Simulation summary

r2SCAN meta-GGA predicts that tetragonal ZrHf₂GeO₈ [I-42m] has a total magnetic moment of 0.00 μB per formula unit.
r2SCAN meta-GGA gives trigonal Al₃ZnON₃ [P3m1] a net magnetic moment of 0.00 μB per formula unit.
DFT (PBEsol) predicts that orthorhombic GaCoGe₂ [Cmcm] has a magnetic moment of 0.00 μB/formula unit.
DFT (PBE) predicts that hexagonal AlZnCu [P-62m] has a total magnetic moment of 0.00 μB per formula unit.
r2SCAN+U gives rhombohedral FeHg₃F₆ [R32] a magnetic moment of 0.00 μB/formula unit.
DD-r2SCANH predicts that NaMoTl2F6 [Fm-3m] has a magnetic moment per formula unit of 3.0 μB.
DFT-LDA gives monoclinic Ni₁₀CoMn [C2/m] (remark: another spin order may be lower) a net moment of 10.81 μB/formula unit.
DFT (PBE) gives hexagonal Fe₃Cr₃LiP₄ [P-6m2] (remark: another spin order may be lower) a total spin moment of 5.89 μB/formula unit.
r2SCAN meta-GGA predicts that monoclinic NpCu₂Ag₂S₄ [C2/m] has a net magnetic moment of 0.00 μB per formula unit.
r2SCAN+rVV10 gives orthorhombic FeHf₂Si [Pmmn] (remark: another spin order may be lower) a total magnetic moment of 1.30 μB per formula unit.
r2SCAN+U gives SrMgMn(PO4)2 [P-1] a net magnetic moment of 0.00 μB per formula unit.
r2SCANh gives cubic magnesium silicide a magnetic moment of 0.00 μB/formula unit.
r2SCAN+rVV10 predicts that monoclinic As₂Se₃ (arsenic triselenide) [C2/m] has a magnetic moment per formula unit of 0.00 μB.
r2SCAN+SOC gives monoclinic VMg₂I₆ [C2/m] a total magnetic moment per formula unit of 3.00 μB.
PBE+U gives orthorhombic BiCo₄NaO₇ [Cmc2₁] a magnetic moment per formula unit of 0.12 μB.
r2SCAN+rVV10 gives monoclinic PtBa₂Sb₂ [C2/m] a net magnetic moment of 0.00 μB/formula unit.
r2SCAN meta-GGA gives tetragonal PdLi₂H₃ [I4/mmm] a magnetic moment per formula unit of 0.00 μB.
vdW-DF3-opt2 gives LiGdF4 [I41/a] a total spin moment of 7.00 μB/formula unit.
r2SCAN+rVV10 gives RbI2Cl [P213] a total magnetic moment of 0.00 μB/formula unit.
DFT (PBEsol) gives cubic Ir₂Eu [Fd-3m] a magnetic moment of 6.22 μB/formula unit.
PBE+U gives orthorhombic Mn₂LiAsO₆ [Cmm2] (remark: another spin order may be lower) a net magnetic moment of 6.0 μB/formula unit.
r2SCAN meta-GGA predicts that monoclinic Ta₂Sc₆C₇ [C2/m] (remark: the magnetic order is undecided) has a net moment per formula unit of 0.90 μB.
DFT (PBEsol) predicts that tetragonal In₂MoNaF₆ [I4/mmm] (remark: another spin order may be lower) has a magnetic moment of 3.0 μB per formula unit.
DFT (PBE) predicts that orthorhombic NiNb₂O₆ (nickel niobate) [Pbcn] (remark: in its own antiferromagnetic order) has a total spin moment per formula unit of 0.00 μB.
PBE+D3(BJ) predicts that MnO2 [Pnnm] (remark: not the ground state) has a total spin moment per formula unit of 3.00 μB.
r2SCAN meta-GGA gives GdBi4O8 [Cm] (remark: the magnetic order is undecided) a magnetic moment of 0.00 μB per formula unit.
r2SCAN+rVV10 predicts that CaLa3N [Pm-3m] has a net magnetic moment of 0.00 μB per formula unit.
r2SCAN+rVV10 predicts that orthorhombic OsK₃N₃ [Cmcm] has a magnetic moment of 0.00 μB/formula unit.
r2SCAN meta-GGA gives orthorhombic Ta₃Hf₂B₆ [Cmmm] a total spin moment of 0.00 μB per formula unit.
r2SCAN meta-GGA gives orthorhombic Co₃Fe₂Er [Cmmm] (remark: 4f moments left out) a total spin moment of 10.03 μB per formula unit.
r2SCAN+rVV10 predicts that trigonal WSc₂Ba₃O₉ [P-3m1] has a magnetic moment of 0.00 μB/formula unit.
r2SCAN meta-GGA gives monoclinic ZnCs₂O₂ [C2/m] a net magnetic moment of 0.00 μB/formula unit.